Simulation summary

Crystal, Functional, Remark, Refractive index at 633 nm
amorphous Si0.71La0.29OxNy (N/(N+O) = 0.5), r²SCAN with HSE06's shift, a learned potential made the glass, 1.954
amorphous C0.39H0.34Si0.27 (density 1.795 g/cm³), r²SCAN with HSE06's shift, a learned potential made the glass; this method failed a lab check: refractive index, 2.088
amorphous Ga0.83Zn0.09Sn0.08O1.495, r²SCAN with HSE06's shift, a learned potential made the glass, 1.900